Measured properties

In the laboratory, CeZn (Pm-3m, CsCl type, low-temperature value, magnetically ordered state) shows a Sommerfeld coefficient of 19 mJ/(mol K²). In the laboratory, Tl shows a Sommerfeld coefficient of 1.59 mJ/(mol K²). In the laboratory, Co (hex) shows a Sommerfeld coefficient of 4.7 mJ/(mol K²). In the laboratory, CeRh3 (Pm-3m, AuCu3 type) shows a Sommerfeld coefficient of 14 mJ/(mol K²).